Calculated properties

Compound; Method; Barrier for return to the original site [eV]
Cd primary knock-on atom in AlP strained by +0.2%; PBEsol with the dimer method; 0.314